When Sr7Sn(BO3)6 in #148 is calculated with r2SCAN, the tin 5s occupation number per atom is 0.7, the barycentre of the filled part of the Sn 5s band referenced to the valence band edge E_v is -7.62 eV, the tin 5p occupation number per atom is 1.0, the barycentre of the filled part of the Sn 5p band referenced to the valence band edge E_v is -5.13 eV, the boron 2p occupation number per atom is 1.1 and the barycentre of the filled part of the B 2p band referenced to the valence band edge E_v is -3.93 eV.
We ran r2SCAN+rVV10 on CH7CuN9 in #15 and found that its copper 3d occupation number per atom is 9.3, its barycentre of the filled part of the Cu 3d band referenced to the valence band edge E_v is -2.80 eV, its carbon 2p occupation number per atom is 2.0, its barycentre of the filled part of the C 2p band referenced to the valence band edge E_v is -5.98 eV, its nitrogen 2p occupation number per atom is 3.3 and its barycentre of the filled part of the N 2p band referenced to the valence band edge E_v is -5.43 eV.
When Ti4GaSi in P4/mcc is calculated with r2SCAN, the silicon 3p occupation number per atom is 3.2 and the barycentre of the filled part of the Si 3p band referenced to the Fermi energy is -3.25 eV.
We ran r2SCAN on Sc2MnCuC in P4/mmm and found that its carbon 2p occupation number per atom is 3.6 and its barycentre of the filled part of the C 2p band referenced to the Fermi energy is -3.14 eV.
We ran r2SCAN+U on K3AgCu2F9 in #2 and found that its fluorine 2p occupation number per atom is 5.7 and its barycentre of the filled part of the F 2p band referenced to the valence band edge E_v is -3.38 eV.
When Pd8Pt2Bi in C2/m is calculated with r2SCAN, the palladium 4d occupation number per atom is 9.3, the barycentre of the filled part of the Pd 4d band referenced to the Fermi energy is -2.55 eV, the platinum 5d occupation number per atom is 9.0, the barycentre of the filled part of the Pt 5d band referenced to the Fermi energy is -2.81 eV, the bismuth 6s occupation number per atom is 1.7 and the barycentre of the filled part of the Bi 6s band referenced to the Fermi energy is -11.61 eV.
We ran r2SCAN on Bi2ClF5 in #71 and found that its fluorine 2p occupation number per atom is 5.6 and its barycentre of the filled part of the F 2p band referenced to the valence band edge E_v is -2.97 eV.
We ran r2SCAN on Ca4Rh2Ag in I4/mmm and found that its rhodium 4d occupation number per atom is 9.0, its barycentre of the filled part of the Rh 4d band referenced to the Fermi energy is -1.56 eV, its silver 4d occupation number per atom is 9.9 and its barycentre of the filled part of the Ag 4d band referenced to the Fermi energy is -5.39 eV.